Computed values

rutile GeO2, Ge vacancy (VGe) / r2SCAN meta-GGA (remark: v_Ge can rearrange into a lower defect) / transition level above valence band (-2/-3) 0.90 eV